We ran MACE-MPA-0 (machine-learned potential) on SiC in R3m and found that its unit-cell volume (hexagonal axes) is 256.7 Å³ and its number of atoms in the cell is 24. When KBeH<sub>3</sub> perovskite is calculated with DFT (r2SCAN), the unit cell volume (Z = 1) is 46.30 Å³. We ran PET-MAD-S 1.6 (machine-learned potential) on wurtzite-derived Mg<sub>2</sub>SbN<sub>3</sub> in Cmc2<sub>1</sub> and found that its unit cell volume is 326.6 Å³, its number of formula units Z is 4 and its volume per atom is 13.61 Å³. We ran DFT-PBEsol on MgZnSe<sub>2</sub> in P3m1 and found that its volume of the conventional unit cell (4 atoms) is 97.03 Å³.